DFT results

Formula & Symmetry & Functional & Remark & Result \\
\hline
amorphous Ge36Ga22Te42 & - & r2SCAN with HSE06's shift & a learned potential made the glass & n (λ = 1550 nm) 4.247 \\
MgGeSb2 & I-42d & r2SCAN+rVV10 & - & dNN(Ge–Sb) 2.64 Å; dNN(Mg–Sb) 2.81 Å \\